compound, symmetry, functional, hole mass (harmonic mean over directions) [m_e], shear modulus (Hill average) [GPa], Young's modulus (Hill average) [GPa], elastic constant C11 [GPa], elastic constant C12 [GPa]
Ga2Sc3N5, I-4m2, r²SCAN, 1.078, 60.01, 160.3, 283.5, 67.75